Computed values

| crystal | space group | system | theory | remark | result | experiment |
|---|---|---|---|---|---|---|
| ZrF4 | I4/mmm | - | r2SCAN+rVV10 | - | ΔE$_f$ -3.96 eV per atom | ZrF4 (monoclinic, C2/c): formation enthalpy -1911.3 kJ/mol (298 K) |
| monoclinic Cu$_2$ZnSnSeTe$_3$ | Cm, No. 8 | - | r²SCAN | - | ΔE$_f$ -0.31 eV per atom | - |
| rhombohedral Fe$_2$Co$_2$Al | R$\bar{3}$m, No. 166 | - | r2SCAN + spin-orbit coupling | - | m$_{orb}$(Co) for M ∥ c 0.056 Bohr magnetons; cobalt orbital moment m$_{orb}$ for S ∥ a 0.057 Bohr magnetons | - |
| monoclinic Cl$_6$Cs$_3$U | P2$_1$/c, monoclinic | - | HSE06 | - | calculated E$_{gap}$ 2.94 eV | - |
| Rh2GeBi | Pmc21 | - | r²SCAN | - | Bi 6s electron count per atom (filled states) 1.7; centroid of the occupied Bi 6s PDOS (E$_F$ = 0) -11.58 eV; Bi 6p electron count per atom (filled states) 3.0; centroid of the occupied Bi 6p PDOS (E$_F$ = 0) -3.77 eV | - |
| cubic Au$_4$Al(111) slab | P2$_1$3, No. 198 | 3 Au termination above 3 Al | r²SCAN | - | work function 4.95 eV | - |
| monoclinic Hf$_3$Zn$_2$Ga$_4$ | C2/m, No. 12 | - | r²SCAN | - | second-order elastic constant C$_{44}$ 91.8 GPa; second-order elastic constant C$_{55}$ 60.5 GPa; second-order elastic constant C$_{66}$ 90.0 GPa; second-order elastic constant C$_{15}$ -7.0 GPa; second-order elastic constant C$_{25}$ 8.8 GPa; second-order elastic constant C$_{35}$ -20.7 GPa | - |
| MnCuIn2 | P4/mmm | - | AM05 | - | net magnetization 0.73 μ_B/atom | - |
| monoclinic ZnBeS$_2$ | Cm, No. 8 | - | r2SCAN shifted to the HSE06 gap | - | long-wavelength refractive index 2.27; ε$_∞$ 5.14; optical constant n at 589 nm 2.34; Δn (long-wavelength limit) 0.029; birefringence at 589 nm 0.032; Abbe number 26 | - |
| trigonal SrZn$_2$Sb$_2$(10$\bar{1}$1) slab | P$\bar{3}$m1, No. 164 | - | r2SCAN+rVV10 | - | specific surface energy 0.46 J m-2 | - |
| NASICON-type KZr$_2$(AsO$_4$)$_3$ | - | - | r²SCAN | - | mean on-site interatomic force constant (IFC) for K 33 N/m; mean on-site interatomic force constant (IFC) for Zr 373 N/m; mean on-site interatomic force constant (IFC) for As 818 N/m; mean on-site interatomic force constant (IFC) for O 276 N/m | - |
| hexagonal TiCoB | P$\bar{6}$2m, No. 189 | - | r²SCAN | - | ΔE$_f$ -0.68 eV per atom | - |
| orthorhombic AlAsS$_4$ | I222, No. 23 | - | r2SCAN+rVV10 | - | second-order elastic constant C$_{11}$ 126 GPa; second-order elastic constant C$_{12}$ 0.2 GPa; second-order elastic constant C$_{13}$ 7.3 GPa; second-order elastic constant C$_{22}$ 12.6 GPa; second-order elastic constant C$_{23}$ 10.8 GPa; second-order elastic constant C$_{33}$ 14.4 GPa | - |
| triclinic CaAl$_2$B$_{28}$ | P1, No. 1 | - | r²SCAN | - | second-order elastic constant C$_{45}$ 10.1 GPa; second-order elastic constant C$_{46}$ -2.0 GPa; second-order elastic constant C$_{56}$ -11.2 GPa | - |
| trigonal CsHgRuCl$_6$ | P312, No. 149 | - | r2SCAN+rVV10 | - | mean Ru spin magnetic moment including the spin polarization it induces 1 Bohr magnetons | - |
| SrPtGa2Ge | Imm2 | - | r²SCAN | - | Ge 4s electron count per atom (filled states) 1.4; centroid of the occupied Ge 4s PDOS (E$_F$ = 0) -8.99 eV; Ge 4p electron count per atom (filled states) 3.1; centroid of the occupied Ge 4p PDOS (E$_F$ = 0) -3.32 eV | - |
| SrPdGa3 | Cmcm | - | r²SCAN | - | relative change in cell parameter a (%) for a relative volume change of 1% 0.31; percentage b-axis strain at 1% volumetric strain 0.30; linear strain along c (%) per 1% increase in volume 0.39 | - |
| monoclinic Cu$_3$GaAl$_2$Se$_6$ | C2, No. 5 | terbium-on-copper substitution, site 2a at 0 0 0 | HSE06 | 4f levels left out | transition level ε(2+/0) measured from the VBM 1.42 eV; transition level ε(2+/0) measured down from the CBM 0.49 eV | - |
| Sc$_{0.5}$Hf$_{0.5}$B$_2$ | P6/mmm, No. 191 | disordered solid solution | r²SCAN | - | mixing energy -14.1 meV/atom; regular-solution interaction parameter -0.169 eV per shared site; density 7.42 g/cm^3; excess volume relative to Vegard's law -0.2 % | - |
| stannite-type CuZn$_2$GaS$_4$ | - | - | r²SCAN | - | powder SHG coefficient 6.82 pm/V; largest nonlinear optical coefficient d with fundamental and second harmonic polarised in the same direction 9.32 pm/V; Miller coefficient 0.046 pm/V | - |
| K2CuTaSe4 | Fddd | at 300 K | r2SCAN+rVV10 | - | lattice thermal conductivity κ$_L$ of an individual 100 nm crystallite along the a axis 0.98 W/(m K); intragrain lattice thermal conductivity along b for a grain size of 100 nm 0.41 W/(m K); κ$_L$ ∥ c (within one 100 nm grain) 0.28 W/(m K) | - |
| tetragonal Sr$_2$Mn$_3$Sb$_2$O$_2$ | I4/mmm, No. 139 | - | r²SCAN | - | second-order elastic constant C$_{11}$ 122 GPa; second-order elastic constant C$_{12}$ 51.9 GPa; second-order elastic constant C$_{13}$ 30.8 GPa; second-order elastic constant C$_{33}$ 84.7 GPa; second-order elastic constant C$_{44}$ 40.5 GPa; second-order elastic constant C$_{66}$ 54.3 GPa | - |
| orthorhombic K$_2$CuVSe$_4$ | Fddd, No. 70 | p-type carriers | r2SCAN + spin-orbit coupling | The undoped crystal's own electrons and holes change the coefficient by 10 μV/K or more up to 10¹⁸ per cm³ at 900 K, and the second set's often at heavier doping and lower temperature too. Those values hang on the gap, and on giving electrons and holes the same relaxation time. r2SCAN usually makes a gap too narrow | thermopower S with 1e+18 carriers/cm³ at 300 K 638 μV/K; thermopower S with 1e+19 carriers/cm³ at 300 K 440 μV/K; thermopower S with 1e+20 carriers/cm³ at 300 K 243 μV/K; thermopower S with 1e+21 carriers/cm³ at 300 K 81 μV/K | - |
| orthorhombic Ca$_4$GeSi | Pmc2$_1$, No. 26 | - | the study of doping limits (r2SCAN+rVV10, against HSE06's band edges) | - | p-type pinning energy relative to the VBM -0.42 eV; CBM energy minus n-type Fermi-level pinning energy -0.67 eV | - |